compound & symmetry & theory & magnetic moment [μB per formula unit] \\
\hline
monoclinic MnNaO$_{2}$ & - & PBEsol & 0.00 \\
SnCu$_{3}$F$_{8}$ & C222 & r2SCAN+U & 1.00 \\